Simulation summary

- triclinic ordered CuIn0.5Al0.5Se0.5S1.5 (P1, no. 1), (100) surface plane, outermost layer S, subsurface Al, from the bulk band edges: DFT (r2SCAN) surface EA 4.43 eV
- Zn5TeSe4 (R3m), (01-120) surface, ending in Zn5TeSe4 over Zn5TeSe4, from the bulk band edges: DFT (r2SCAN) surface EA 4.15 eV
- In6IrO12 (R-3), (10-11) surface, ending in InO2 over In, from the bulk band edges: DFT (r2SCAN) surface EA 5.57 eV
- monoclinic InGa3Al2As6 (C2, no. 5), (100) surface plane, film thickness 6.1 Å: DFT-PBEsol surface EA 4.84 eV
- double perovskite La2NiPtO6, (010) surface plane, film thickness 11.3 Å: hybrid DFT (HSE06) surface EA 4.88 eV
- Mg6HfS8 (Fm-3m), (210) surface, ending in Mg2S2 (out of Mg2HfS4) over Mg4S4, from the bulk band edges: DFT (r2SCAN) surface EA 3.20 eV
- Ag2GeTe3 (Cmc21), (110) surface, ending in GeTe2 over Ag, from the bulk band edges: hybrid DFT (HSE06) surface EA 4.62 eV
- orthorhombic Ba2ZnSb2 (Ibam, no. 72), (130) surface plane, outermost layer Ba, subsurface Sb and BaSb, from the bulk band edges: hybrid DFT (HSE06) surface EA 2.09 eV
- cubic antiperovskite Sr3BiN, (110) surface plane, outermost layer a half layer of Sr, subsurface SrBiN, from the bulk band edges: hybrid DFT (HSE06) (remark: The ionisation energy lies outside the usual range, so it may be wrong) surface EA 0.84 eV
- In2GeSe4 (C2/m), (201) surface, ending in Se over Se and In, from the bulk band edges: r2SCAN+rVV10 surface EA 4.76 eV
- rhombohedral Ba4HfRu3O12 (R-3m, no. 166), (10-11) surface plane, outermost layer Ba, subsurface O, from the bulk band edges: hybrid DFT (HSE06) surface EA 2.62 eV
- monoclinic magnesium metaphosphate (MgP2O6) (C2/c, no. 15), (100) surface plane, outermost layer 2 O, subsurface P and O, from the bulk band edges: hybrid DFT (HSE06) surface EA 4.29 eV